First-principles data

Crystal, Symmetry, Case, Method, Remark, Result
Ag2BiTeO6, "R-3, No. 148", -, r2SCAN meta-GGA, -, magnetization M 0.07 μB/atom
LuCoIrGe2, "I-4m2, No. 119", under biaxial strain of +0.75% in the (001) plane, HSE06 hybrid DFT, -, density of states within about 0.2 eV of the Fermi energy 0.223 states/eV per atom; E_strained − E_unstrained 1.565 meV/atom; mean in-plane stress (negative in compression) 2.059 GPa
SnTaNbO6, "Cm, No. 8", -, r2SCAN meta-GGA, -, refractive index for light polarized at θ = 41° from z and φ = 180° from x 2.084; refractive index for polarisation parallel to the b-axis 2.163; refractive index for light polarized at θ = 49° from z and φ = 0° from x 2.312
GaTeCl, Pnnm, -, HSE06 hybrid DFT, -, computed energy band gap 3.03 eV
Ti5Ga2C3, "R-3m, No. 166", -, PBEsol+DMFT, -, computed energy band gap 0.00 eV
Sc2P3N7, "P-421m, No. 113", -, r2SCAN meta-GGA, signs depend on the cell's orientation, second-harmonic generation coefficient d14 -0.90 pm/V
C6H8GdNO9S, P-1, 155Gd Mössbauer spectrum, r²SCAN+rVV10, -, isomer shift δ at the Gd site referred to a source embedded in SmPd3 0.61 mm/s; e²qQ for Gd -2.45 mm/s; zz component of the Gd electric-field-gradient tensor in its principal axis system -5.56 ×10²¹ V/m²; (Vxx − Vyy)/Vzz at the Gd site 0.74
Cs2Am(AsO4)2, "I41/amd, No. 141", -, r²SCAN shifted to the HSE06 gap, -, n(E ⊥ c) at 589 nm 2.06; refractive index for 589 nm light polarised parallel to the c-axis 2.59
C14H24CuN2O10S4, "P-1, No. 2", -, r²SCAN+rVV10, -, effective electron mass in the b direction 34 m₀
Hg2BeTe3, Cmc21, "Hg on Te's site, site 4a at 0 0.37 0.84", HSE06 hybrid DFT, further charges may be stable, (+2/0) transition level above the valence band 0.57 eV; (+2/0) transition level below the conduction band 0.65 eV; (0/-2) transition level above the valence band 1.07 eV; (0/-2) transition level below the conduction band 0.15 eV
AuCrO4, P-1, -, r²SCAN+U, without scattering by spins, "lattice thermal conductivity along the a axis at room temperature from the Boltzmann transport equation with r2SCAN+U 10.02 W m⁻¹ K⁻¹; lattice contribution to the thermal conductivity along b at room temperature (Peierls–Boltzmann equation, r2SCAN with a Hubbard U correction) 11.69 W m⁻¹ K⁻¹; κL along c at room temperature (r2SCAN+U, phonon BTE) 10.23 W m⁻¹ K⁻¹; largest eigenvalue of κ_lat (r2SCAN+U, phonon BTE, T = 300 K) 15.09 W m⁻¹ K⁻¹; average lattice thermal conductivity of the isotopically pure crystal at room temperature (BTE, r2SCAN+U) 11.39 W m⁻¹ K⁻¹"
Ta3Nb5, P4/mmm, "(110) surface, ending in Ta3Nb5 over Ta3Nb5", r2SCAN meta-GGA, -, isotropic surface stress f (tensile positive) 2.4 N/m
Cu3Sn, "P63/mmc, No. 194", +0.75% [1-100]/[11-20] shear strain, r2SCAN meta-GGA, without LO-TO splitting, maximum zone-center phonon frequency (no LO-TO splitting) 224 1/cm
CdSnSbP, "I212121, No. 24", -, HSE06+SOC, -, intrinsic S at room temperature (DOS scattering model) -478 μV/K; intrinsic S at T = 600 K (DOS scattering model) -239 μV/K; intrinsic S at T = 900 K (DOS scattering model) -160 μV/K
W2CuP3, "C2/m, No. 12", -, r2SCAN meta-GGA, -, volume-normalised absorption cross-section of a small spherical particle in water over 400–700 nm 12 μm²/μm³; volume-normalised absorption cross-section of a small spherical particle in water over 700–1350 nm 5.0 μm²/μm³
Sc2RuAu, "P4/mmm, No. 123", -, r2SCAN meta-GGA, -, "hyperbolic window width 0.00 eV; mean ε2 over 800–2500 nm (interband only, no Drude term) 27"